Calculated properties

rhombohedral AgRuF$_{6}$ (space group R$\bar{3}$)
functional: hybrid DFT (HSE06)
theoretical band gap: 2.0 eV

orthorhombic Ca$_{2}$NbN$_{3}$ (space group Cmc2$_{1}$)
functional: hybrid DFT (HSE06)
theoretical band gap: 3.9 eV